{"formula": "half-Heusler TiNiGe", "sg": "F-43m", "xc": "PBE0", "conventional cell volume (12 atoms) [Å³]": 175.7}
{"formula": "WMo2", "sg": "I4/mmm", "xc": "EAM (force field)", "conventional cell volume (6 atoms) [Å³]": 94.80}
{"formula": "tetragonal RuW2", "sg": "I4/mmm, no. 139", "xc": "r2SCAN+rVV10", "conventional cell volume (Z = 2) [Å³]": 91.00}
{"formula": "hexagonal NaYO2", "sg": "P6_3/mmc, no. 194", "xc": "MACE-MPA-0 (machine-learned potential)", "conventional cell volume (Z = 2) [Å³]": 139.0}
{"formula": "Ca2Zn7Ga", "sg": "P-4m2", "xc": "r²SCAN", "conventional cell volume [Å³]": 185.7, "number of formula units Z": 1}
{"formula": "triclinic C6H6Ga2F2O4", "sg": "P-1, no. 2", "xc": "rVV10", "conventional cell volume [Å³]": 214.2, "number of formula units Z": 1}
{"formula": "monoclinic ScNa3F7", "sg": "Cm, no. 8", "xc": "r²SCAN", "conventional cell volume (Z = 2) [Å³]": 280.9, "volume per atom [Å³]": 12.77}
{"formula": "rhombohedral ordered Cd0.2Hg0.8S", "sg": "R3m, no. 160", "xc": "Stillinger-Weber (force field)", "conventional cell volume (hexagonal axes) [Å³]": 752.1, "number of atoms in the cell": 30, "volume per atom [Å³]": 25.07}
{"formula": "orthorhombic TaSc4N5", "sg": "Immm, no. 71", "xc": "r2SCAN+rVV10", "conventional cell volume (Z = 2) [Å³]": 220.0}
{"formula": "orthorhombic Rh6Li3Si2Ge", "sg": "Immm, no. 71", "xc": "PET-MAD-S 1.6 (machine-learned potential)", "conventional cell volume [Å³]": 289.5, "number of formula units Z": 2}
{"formula": "orthorhombic AlNaH4", "sg": "Cmcm, no. 63", "xc": "GGA-PBEsol", "conventional cell volume [Å³]": 306.6, "number of atoms in the cell": 24, "volume per atom [Å³]": 12.77}
{"formula": "hexagonal AuW4GeC2", "sg": "P-6m2, no. 187", "xc": "HISS", "conventional cell volume (Z = 1) [Å³]": 106.8, "volume per atom [Å³]": 13.36}
{"formula": "triclinic RuNi5Co2Ge2Si6", "sg": "P1, no. 1", "xc": "r²SCAN", "conventional cell volume (16 atoms) [Å³]": 184.8, "volume per atom [Å³]": 11.55}
{"formula": "hexagonal Cu2CaGe", "sg": "P6_3/mmc, no. 194", "xc": "r²SCAN", "conventional cell volume [Å³]": 147.1, "number of atoms in the cell": 8}
{"formula": "monoclinic Sn2AcBr7", "sg": "P2_1, no. 4", "xc": "r2SCAN+rVV10", "conventional cell volume (20 atoms) [Å³]": 633.4}
{"formula": "cubic Ba2Ge", "sg": "Fm-3m, no. 225", "xc": "GGA-PBEsol", "conventional cell volume [Å³]": 484.7, "number of formula units Z": 4, "volume per atom [Å³]": 40.39}